Calculated properties

Task: estimate the r²SCAN result for Ca5Co2N6 (C2/c).
Answer: B0 97 GPa